{"compound": "LaPtGa₆", "space_group": "P4/mmm", "method": "DFT (r2SCAN)", "energy above hull (E_hull) [meV atom⁻¹]": 0.0, "cohesive energy [eV atom⁻¹]": 3.98, "total DOS at the Fermi energy [per eV per atom]": 0.30, "bare Sommerfeld coefficient [mJ/(mol K²)]": 5.60, "mass density [g/cm3]": 8.21, "energy of formation including the spin-orbit interaction [eV atom⁻¹]": -0.643}
{"compound": "La2PdSn4", "space_group": "Amm2", "method": "DFT (r2SCAN)", "energy above hull (E_hull) [meV atom⁻¹]": 7, "cohesive energy [eV atom⁻¹]": 4.37, "total DOS at the Fermi energy [per eV per atom]": 0.39, "bare Sommerfeld coefficient [mJ/(mol K²)]": 6.44, "mass density [g/cm3]": 7.43, "energy of formation including the spin-orbit interaction [eV atom⁻¹]": -0.800}
{"compound": "Mn₂PdAu", "space_group": "Pmmm", "method": "DFT (r2SCAN)", "energy above hull (E_hull) [meV atom⁻¹]": 29, "cohesive energy [eV atom⁻¹]": 3.91, "total DOS at the Fermi energy [per eV per atom]": 0.33, "bare Sommerfeld coefficient [mJ/(mol K²)]": 3.12, "mass density [g/cm3]": 10.94, "energy of formation including the spin-orbit interaction [eV atom⁻¹]": -0.423}
{"compound": "Mg₅Ga₂Sn₂", "space_group": "Cmce", "method": "DFT (r2SCAN)", "energy above hull (E_hull) [meV atom⁻¹]": 114, "cohesive energy [eV atom⁻¹]": 2.42, "total DOS at the Fermi energy [per eV per atom]": 0.37, "bare Sommerfeld coefficient [mJ/(mol K²)]": 7.83, "mass density [g/cm3]": 4.19, "energy of formation including the spin-orbit interaction [eV atom⁻¹]": -0.110}
{"compound": "Cu₂ZnSi", "space_group": "R3̄m", "method": "DFT (r2SCAN)", "energy above hull (E_hull) [meV atom⁻¹]": 124, "cohesive energy [eV atom⁻¹]": 3.44, "total DOS at the Fermi energy [per eV per atom]": 0.24, "bare Sommerfeld coefficient [mJ/(mol K²)]": 2.32, "mass density [g/cm3]": 7.38}
{"compound": "Cs₂Mn₃ScF₁₂", "space_group": "R3̄m", "method": "r2SCAN+U", "energy above hull (E_hull) [meV atom⁻¹]": 0.0, "total DOS at the Fermi energy [per eV per atom]": 0.017, "bare Sommerfeld coefficient [mJ/(mol K²)]": 0.7, "mass density [g/cm3]": 3.80}
{"compound": "Ti6AuZn", "space_group": "Pm-3", "method": "DFT (r2SCAN)", "energy above hull (E_hull) [meV atom⁻¹]": 10, "cohesive energy [eV atom⁻¹]": 4.38, "total DOS at the Fermi energy [per eV per atom]": 1.07, "bare Sommerfeld coefficient [mJ/(mol K²)]": 20.16, "mass density [g/cm3]": 7.00, "energy of formation including the spin-orbit interaction [eV atom⁻¹]": -0.271}
{"compound": "K₂Ag₃Cl₈", "space_group": "P4/mmm", "method": "r2SCAN+rVV10", "energy above hull (E_hull) [meV atom⁻¹]": 49, "cohesive energy [eV atom⁻¹]": 2.78, "total DOS at the Fermi energy [per eV per atom]": 0.21, "bare Sommerfeld coefficient [mJ/(mol K²)]": 6.4, "mass density [g/cm3]": 3.45}
{"compound": "AuGa", "space_group": "Pnma", "method": "DFT (r2SCAN)", "energy above hull (E_hull) [meV atom⁻¹]": 0.0, "cohesive energy [eV atom⁻¹]": 3.35, "total DOS at the Fermi energy [per eV per atom]": 0.24, "bare Sommerfeld coefficient [mJ/(mol K²)]": 1.16, "mass density [g/cm3]": 12.48, "energy of formation including the spin-orbit interaction [eV atom⁻¹]": -0.236}
{"compound": "Ni₃Pd", "space_group": "I4/mmm", "method": "DFT (r2SCAN)", "energy above hull (E_hull) [meV atom⁻¹]": 48, "cohesive energy [eV atom⁻¹]": 4.47, "total DOS at the Fermi energy [per eV per atom]": 1.25, "bare Sommerfeld coefficient [mJ/(mol K²)]": 11.76, "mass density [g/cm3]": 9.99}
{"compound": "Ca₂PdPt₂", "space_group": "Immm", "method": "DFT (r2SCAN)", "energy above hull (E_hull) [meV atom⁻¹]": 3, "cohesive energy [eV atom⁻¹]": 4.84, "total DOS at the Fermi energy [per eV per atom]": 0.36, "bare Sommerfeld coefficient [mJ/(mol K²)]": 4.25, "mass density [g/cm3]": 9.18, "energy of formation including the spin-orbit interaction [eV atom⁻¹]": -0.884}
{"compound": "TaRuRhCu", "space_group": "F4̄3m", "method": "DFT (r2SCAN)", "energy above hull (E_hull) [meV atom⁻¹]": 78, "cohesive energy [eV atom⁻¹]": 6.21, "total DOS at the Fermi energy [per eV per atom]": 1.00, "bare Sommerfeld coefficient [mJ/(mol K²)]": 9.48, "mass density [g/cm3]": 13.12, "energy of formation including the spin-orbit interaction [eV atom⁻¹]": -0.312}